DFT-PBE predicts that HfTiNi2Sn2 (space group P-4m2) (remark: doubtful: it includes the strain energy of another functional's geometry) has an alloy formation enthalpy from the F-43m parent compounds HfNiSn and TiNiSn of 10.23 meV per atom.